crystal; system; functional; remark; result
amorphous Si2N2O; Co on Si's site; HSE06; "this method failed its lab check in oxides; a learned potential made the glass"; standard deviation of the (-1/-2) trap level above EV among sites 0.53 eV
amorphous InGaZnO4; Sn on In's site; HSE06; "this method failed its lab check; a learned potential made the glass; only 3 of 6 sites gave a value"; standard deviation of the (0/-1) trap level above EV among sites 0.42 eV
a-N18.18O45.45Si36.36; substitutional bismuth on the silicon site (BiSi); HSE06; "this method failed its lab check in oxides; a learned potential made the glass; HSE06 spreads holes too much in silica"; "standard deviation of the (+1/0) trap level above EV among sites 0.50 eV; standard deviation of the (0/-1) trap level above EV among sites 0.37 eV; standard deviation of the (-1/-2) trap level above EV among sites 0.97 eV"
a-Ca10Mg10O60Si20; substitutional chromium on the magnesium site (CrMg); HSE06; "this method failed its lab check; a learned potential made the glass; HSE06 spreads holes too much in silica; the carrier often lies away from the defect"; standard deviation of the (+3/+1) trap level above EV among sites 0.40 eV
amorphous Ta2O5; interstitial Br; HSE06; "this method failed its lab check; a learned potential made the glass"; "standard deviation of the (+1/0) trap level above EV among sites 0.46 eV; standard deviation of the (0/-1) trap level above EV among sites 0.32 eV; standard deviation of the (+1/-1) trap level above EV among sites 0.22 eV"
a-O66.67Ti33.33; interstitial gold atom (Au_i); HSE06; "this method failed its lab check; a learned potential made the glass; the carrier often lies away from the defect"; "standard deviation of the (+1/0) trap level above EV among sites 0.09 eV; standard deviation of the (0/-1) trap level above EV among sites 0.22 eV; standard deviation of the (+1/-1) trap level above EV among sites 0.08 eV"
a-Ga40O60; substitutional zirconium on the gallium site (ZrGa); HSE06; "this method failed its lab check; a learned potential made the glass; only 2 of 6 sites gave a value"; standard deviation of the (+1/-1) trap level above EV among sites 0.13 eV
amorphous HfAl2O5; interstitial K; HSE06; "this method failed its lab check; a learned potential made the glass; the carrier often lies away from the defect"; standard deviation of the (+1/0) trap level above EV among sites 0.40 eV
a-Al40O60; substitutional sulfur on the oxygen site (SO); HSE06; "this method failed its lab check; a learned potential made the glass"; "standard deviation of the (+2/+1) trap level above EV among sites 0.46 eV; standard deviation of the (+1/0) trap level above EV among sites 0.29 eV; standard deviation of the (+2/0) trap level above EV among sites 0.34 eV"
a-O66.67Si16.67Zr16.67; interstitial lithium atom (Li_i); HSE06; "this method failed its lab check; a learned potential made the glass; the carrier often lies away from the defect"; standard deviation of the (+1/0) trap level above EV among sites 0.15 eV
amorphous LaAlO3; Al vacancy; HSE06; "this method failed its lab check; a learned potential made the glass"; "standard deviation of the (-1/-2) trap level above EV among sites 0.19 eV; standard deviation of the (-2/-3) trap level above EV among sites 0.20 eV; standard deviation of the (-1/-3) trap level above EV among sites 0.13 eV"
a-Hf16.67O66.67Si16.67; interstitial carbon atom (C_i); HSE06; "this method failed its lab check; a learned potential made the glass"; "standard deviation of the (+2/0) trap level above EV among sites 0.46 eV; standard deviation of the (0/-2) trap level above EV among sites 0.28 eV; standard deviation of the (-1/-3) trap level above EV among sites 0.32 eV; standard deviation of the (+2/-1) trap level above EV among sites 0.23 eV; standard deviation of the (0/-3) trap level above EV among sites 0.22 eV"
a-Al28.57Mg14.29O57.14; substitutional hydrogen on the oxygen site (HO); HSE06; "this method failed its lab check; a learned potential made the glass"; "standard deviation of the (0/-1) trap level above EV among sites 0.34 eV; standard deviation of the (+1/-1) trap level above EV among sites 0.20 eV"
a-Ge33.33O66.67; substitutional tantalum on the germanium site (TaGe); HSE06; "this method failed its lab check; a learned potential made the glass; the carrier often lies away from the defect"; "standard deviation of the (+1/0) trap level above EV among sites 0.39 eV; standard deviation of the (0/-1) trap level above EV among sites 0.49 eV; standard deviation of the (+1/-1) trap level above EV among sites 0.31 eV"
a-O60Sc40; interstitial fluorine atom (F_i); HSE06; "this method failed its lab check; a learned potential made the glass"; standard deviation of the (0/-1) trap level above EV among sites 0.21 eV